Calculated properties

Q: What does PBEsol against the same mixture give for YWO4Br (space group P-1) (compare: mixture)?
A: The PBEsol energy relative to the mixture of competing phases is -8 meV per atom.

Task: estimate the PBEsol against the same mixture result for RbCsO (space group F-43m) (compare: mixture).
Answer: PBEsol energy relative to the mixture of competing phases 48 meV per atom

Task: estimate the PBEsol against the same mixture result for Be3Ni6Si2 (space group R-3m) (compare: mixture).
Answer: PBEsol energy relative to the mixture of competing phases 27 meV per atom

Task: estimate the PBEsol against the same mixture result for Y6B7F6 (space group Amm2) (compare: mixture).
Answer: PBEsol energy relative to the mixture of competing phases 81 meV per atom

Q: What does PBEsol against the same mixture give for Au2CaGe2 (space group I4/mmm) (compare: mixture)?
A: The PBEsol energy relative to the mixture of competing phases is -1 meV per atom.

Task: estimate the PBEsol against the same mixture result for SnThOS2 (space group P4/nmm) (compare: mixture).
Answer: PBEsol energy relative to the mixture of competing phases 43 meV per atom

Task: estimate the PBEsol against the same mixture result for AgBaH (space group Cmcm) (compare: mixture).
Answer: PBEsol energy relative to the mixture of competing phases 82 meV per atom

Q: What does PBEsol against the same mixture give for full-Heusler BiPd2Y (compare: mixture)?
A: The PBEsol energy relative to the mixture of competing phases is 78 meV per atom.

Q: What does PBEsol against the same mixture give for Sn2BiTe2 (space group R3m) (compare: mixture)?
A: The PBEsol energy relative to the mixture of competing phases is 129 meV per atom.